DFT results

NaHgBiS$_{4}$ (I-4, tetragonal) by r2SCAN -> unit cell volume (Z = 2) 424.0 Å³
TiGeSi (F222, orthorhombic) by PBEsol -> unit cell volume (24 atoms) 351.3 Å³, volume per atom 14.64 Å³